DFT results

[r2SCAN+rVV10] amorphous Si59Ge41 oxide (remark: a learned potential made the glass): dens. = 2.869 g/cm³, Young modulus = 62.043 GPa, average number of nearest neighbors per cation = 4.020, mean bond length = 1.674 Å, energy of formation from the elements = -2.449 eV/atom
[DFT-r2SCAN] HfTa2Si2 (P4/mbm): principal component of the electric field gradient at the hafnium site = -8.80 ×10²¹ V/m², quadrupole asymmetry parameter for hafnium = 0.00, magnitude of the Hf quadrupole coupling constant = 717 MHz, highest zero-field quadrupole resonance frequency of the Hf nuclei = 154 MHz, principal component of the electric field gradient at the tantalum site = 4.84 ×10²¹ V/m², quadrupole asymmetry parameter for tantalum = 0.93